First-principles data

Formula, Symmetry, Functional, Remark, Result
monoclinic lanthanum nickel chromium oxide La2NiCrO6, P2_1/c, r²SCAN+U, -, magnetic moment 4.0 μB per formula unit
tetragonal Rb-Pt-Al compound RbPt3Al4, P4/mmm, r2SCAN meta-GGA, -, total spin moment per formula unit 0.00 μB
NaMoIn2F6, Fm-3m, HSE06 hybrid DFT, another spin order may be lower, net magnetic moment 3.0 μB per formula unit
rutile MoO2, P42/mnm, HSE06 hybrid DFT, -, total magnetization per formula unit 2.00 μB
cubic Ti-Fe-Cu-In compound TiFeCuIn, F-43m, LAK, not the ground state; doubtful, total magnetic moment 1.47 μB per formula unit
monoclinic Cr4Sn3SbP8O32, Cm, r²SCAN+U, the magnetic order is undecided, total magnetic moment 15.00 μB/formula unit
monoclinic Sc2FeNi3Li2O8, C2, r²SCAN+U, the magnetic order is undecided, net moment per formula unit 2.00 μB
monoclinic potassium strontium cadmium oxide K2SrCd2O4, C2/m, r2SCAN meta-GGA, -, magnetic moment 0.00 μB per formula unit
orthorhombic Mn-Au-Cu compound MnAu5Cu6, Immm, HSE06 hybrid DFT, -, net magnetic moment 4.47 μB/formula unit
rhombohedral zinc palladium tin oxide Zn16PdSn15O48, R3, r²SCANh, -, total spin moment 0.00 μB per formula unit
CaAu2O4, I41/a, B3LYP, -, total magnetic moment 0.00 μB per formula unit
pyrochlore samarium zirconate, -, r2SCAN meta-GGA, 4f moments left out, net magnetic moment 0.00 μB per formula unit